DFT results

With r2SCAN meta-GGA, we obtain for S substituting for O (site 2 of 4) in KB2TaO6 (Pmn21) (1 in 24) a mean distance from the doped site to its 2 nearest neighbours of 2.463 Å and a change in volume per atom of 2.717 %.